{"compound": "half-Heusler PtMnSb", "method": "MACE-MPA-0 (machine-learned potential)", "volume of the conventional unit cell (Z = 4) [Å³]": 244.3, "volume per atom [Å³]": 20.36}
{"compound": "hexagonal LuTaN₂", "space_group": "P6₃/mmc, hexagonal", "method": "HISS", "cell volume [Å³]": 91.45, "number of formula units Z": 2}
{"compound": "tetragonal AgSn₂Bi₃", "space_group": "P4bm, tetragonal", "method": "r2SCAN+rVV10", "unit-cell volume [Å³]": 689.3, "number of atoms in the cell": 24}
{"compound": "cubic NbSi₄N₇", "space_group": "F4̄3m, cubic", "method": "r2SCAN", "cell volume V [Å³]": 545.8, "number of formula units Z": 4}
{"compound": "monoclinic copper(II) metasilicate (CuSiO₃)", "space_group": "P2/m, monoclinic", "method": "r2SCAN+U+rVV10", "unit cell volume (Z = 6) [Å³]": 356.4}
{"compound": "Cs2CaCd2S4", "space_group": "C2/m", "method": "PBEsol", "cell volume V (18 atoms) [Å³]": 503.7, "volume per atom [Å³]": 27.98}
{"compound": "monoclinic In₃Ga₂P₃As₂", "space_group": "Cm, monoclinic", "method": "PBE", "volume of the conventional unit cell (20 atoms) [Å³]": 504.3}
{"compound": "rhombohedral NbBTe", "space_group": "R3̄m, rhombohedral", "method": "HSE06+D3(BJ)", "volume of the conventional unit cell (hexagonal axes) [Å³]": 280.3, "number of formula units Z": 6}
{"compound": "moganite (silicon(IV) oxide)", "space_group": "C2/c, monoclinic", "method": "PBEsol", "volume of the conventional unit cell (36 atoms) [Å³]": 469.1}
{"compound": "monoclinic GaHfNbO₆", "space_group": "P2₁/c, monoclinic", "method": "HSE06", "unit cell volume [Å³]": 393.1, "number of atoms in the cell": 36, "volume per atom [Å³]": 10.92}
{"compound": "rhombohedral manganese monoselenide (MnSe)", "space_group": "R3̄m, rhombohedral", "method": "PBEsol", "cell volume (hexagonal axes) [Å³]": 111.3, "number of formula units Z": 3, "volume per atom [Å³]": 18.55}
{"compound": "hexagonal TiCrN₂", "space_group": "P6̄, hexagonal", "method": "PBEsol", "unit cell volume (Z = 3) [Å³]": 110.7, "volume per atom [Å³]": 9.224}
{"compound": "tetragonal Ba₂CaS₂I₂", "space_group": "I4/mmm, tetragonal", "method": "r2SCAN+rVV10", "cell volume V (Z = 2) [Å³]": 484.4}
{"compound": "monoclinic ScInZn₂Rh₂O₈", "space_group": "C2/m, monoclinic", "method": "HSE06", "cell volume [Å³]": 323.3, "number of atoms in the cell": 28}
{"compound": "LaZr3Al8", "space_group": "P3m1", "method": "PET-OMat-S (machine-learned potential)", "conventional cell volume (12 atoms) [Å³]": 228.4}
{"compound": "monoclinic molybdenum(III) sulfide (Mo₂S₃)", "space_group": "P2₁/m, monoclinic", "method": "PET-MAD-S 1.6 (machine-learned potential)", "cell volume (Z = 2) [Å³]": 167.1, "volume per atom [Å³]": 16.71}
{"compound": "trigonal Co₂Ni₂Cu₄Al₇", "space_group": "P3m1, trigonal", "method": "EAM (force field)", "unit cell volume [Å³]": 226.7, "number of formula units Z": 1}
{"compound": "YPd2Al3", "space_group": "P6/mmm", "method": "r2SCAN", "volume of the unit cell [Å³]": 104.7, "number of formula units Z": 1}
{"compound": "orthorhombic In₂GaAlSb₄", "space_group": "Amm2, orthorhombic", "method": "PBEsol", "cell volume V [Å³]": 506.3, "number of atoms in the cell": 16}
{"compound": "Ba2Au2Si", "space_group": "Cmcm", "method": "r2SCAN", "volume of the conventional unit cell (20 atoms) [Å³]": 598.2}
{"compound": "rhombohedral RbK₄CuSb₂", "space_group": "R3̄m, rhombohedral", "method": "r2SCAN", "cell volume V (hexagonal axes) [Å³]": 874.1, "number of formula units Z": 3}
{"compound": "triclinic K₂Sb₂TeSe₃", "space_group": "P1, triclinic", "method": "HSE06", "unit cell volume [Å³]": 289.5, "number of formula units Z": 1}
{"compound": "trigonal TaSi₂Ge₃", "space_group": "P3m1, trigonal", "method": "PBE", "unit cell volume [Å³]": 137.6, "number of atoms in the cell": 6, "volume per atom [Å³]": 22.93}
{"compound": "rhombohedral In₂Ga₂P₃Sb", "space_group": "R3m, rhombohedral", "method": "SG4", "cell volume (hexagonal axes) [Å³]": 592.6, "number of formula units Z": 3}
{"compound": "tetragonal CaHN", "space_group": "I4mm, tetragonal", "method": "r2SCAN", "unit cell volume (Z = 2) [Å³]": 70.20}
{"compound": "orthorhombic FrTlInCl₃", "space_group": "Cmmm, orthorhombic", "method": "PET-MAD-S 1.6 (machine-learned potential)", "unit cell volume (Z = 4) [Å³]": 892.5, "volume per atom [Å³]": 37.19}
{"compound": "tetragonal KNa₂BN₂", "space_group": "I4/mmm, tetragonal", "method": "PBEsol", "unit cell volume (12 atoms) [Å³]": 181.7, "volume per atom [Å³]": 15.14}
{"compound": "hexagonal SrGaGe", "space_group": "P6₃/mmc, hexagonal", "method": "r2SCAN", "cell volume V [Å³]": 298.8, "number of formula units Z": 4}
{"compound": "trigonal Pd₂In₃", "space_group": "P3̄m1, trigonal", "method": "PBEsol", "unit-cell volume (5 atoms) [Å³]": 98.07}
{"compound": "rhombohedral Ca₂Ni₃Ga", "space_group": "R3̄m, rhombohedral", "method": "BEEF-vdW", "unit cell volume (hexagonal axes, Z = 3) [Å³]": 303.6}
{"compound": "triclinic Mn₁₀FeOs", "space_group": "P1, triclinic", "method": "PBEsol", "volume of the conventional unit cell [Å³]": 127.4, "number of formula units Z": 1, "volume per atom [Å³]": 10.62}
{"compound": "monoclinic V₃O₄", "space_group": "P2/c, monoclinic", "method": "r2SCAN+U", "unit-cell volume (Z = 2) [Å³]": 148.5}